DFT results

formula, space group, case, functional, remark, result
Ba2PbAmO6, #2, -, r2SCAN shifted to the HSE06 gap, -, refractive index at 589 nm (at 23° from a) 2.39; refractive index at 589 nm (at 23° from b) 2.39; refractive index at 589 nm (perpendicular to the ab plane) 4.22
CuGa3P2Se2, #115, -, DFT-r2SCAN, -, electron density of states mass 0.14 m_e; effective density of conduction states at 300 K 1.3e+18 per cm³; distance to the next conduction band 0.33 eV; hole mass 0.70 m_e; hole density of states mass 1.7 m_e; effective density of valence states at 300 K 5.7e+19 per cm³
BiTeCl, #186, temperature: 600 K, r2SCAN+rVV10, -, median free path (heat carriers) 11 nm; median speed (heat carriers) 1.4 km/s; median lifetime (heat carriers) 8.5 ps
ZrCoBi, F-43m, -, r2SCAN + spin-orbit coupling, "The undoped crystal's own electrons and holes change the coefficient by 10 μV/K or more up to 10¹⁹ per cm³ at 900 K, and the second set's often at heavier doping and lower temperature too. Those values hang on the gap, and on giving electrons and holes the same relaxation time. HSE06 gives these bands a gap of 1.24 eV", undoped Seebeck coefficient with scattering by density of states (600 K) -208 μV/K; undoped Seebeck coefficient with scattering by density of states (900 K) -306 μV/K
Ti(CO3)2 (10-2) surface, #14, -, DFT-r2SCAN, -, surface energy 0.60 J/m²
CO2, P42/mnm, at 6 GPa, evGW0@r2SCAN, "doubtful: the step to a band edge, which was taken from another method's bands, may not hold here", theoretical band gap 10.65 eV
ZnVTeO6, #15, -, DFT-r2SCAN, -, mean Bader charge (Zn) 1.46 e; mean Bader charge (V) 2.20 e; mean Bader charge (Te) 3.41 e; mean Bader charge (O) -1.18 e
HgCd2SeS2, #36, "Li-on-Hg substitution, at the chemical potential limit most favorable to the defect", r2SCAN+rVV10 with HSE06 band edges, further charges may be stable, formation energy with Fermi level in mid gap 0.32 eV
Mg2Rh5GaB2, P4/mbm, "Zn substituting for Ga, 1 in 4", DFT-HSE06, -, density of states within about 0.4 eV of the Fermi level 0.228 states/eV per atom
BaCa2PuCl8, #10, -, r2SCAN+rVV10 shifted to the HSE06 gap, -, theoretical onset above band gap 0.06 eV; direct absorption at 589 nm 4.0 per μm; efficiency of an ideal solar cell 0.5 μm thick by direct absorption 27.9 %
ZrRuIrSn, #119, -, DFT-r2SCAN, -, "electrons per atom (filled shells, Zr 4d) 3.0; band centre from the Fermi level (filled shells, Zr 4d) -3.26 eV; electrons per atom (filled shells, Ru 4d) 7.5; band centre from the Fermi level (filled shells, Ru 4d) -2.32 eV; electrons per atom (filled shells, Ir 5d) 8.1; band centre from the Fermi level (filled shells, Ir 5d) -3.24 eV"
BaCdSiSe4, #40, -, r2SCAN+rVV10, -, electron mass (along c) 0.48 m_e; electron mass (along a) 0.50 m_e; electron mass (along b) 0.59 m_e